Simulation summary

When C12H16CoN2O6 in C2/c is calculated with r2SCAN+rVV10, the unit-cell volume is 1335 Å³ and the number of atoms in the cell is 148. When CdP6N12H4 in Cmce is calculated with r2SCAN, the unit cell volume is 918.2 Å³ and the number of atoms in the cell is 92. When stannite-type Ag2ZnGeS4 is calculated with PET-OMat-S (machine-learned potential), the unit cell volume (Z = 2) is 352.7 Å³ and the volume per atom is 22.05 Å³. We ran MACE-MPA-0 (machine-learned potential) on intermetallic GdYIn2Al4 in P4/mmm and found that its cell volume (8 atoms) is 171.0 Å³.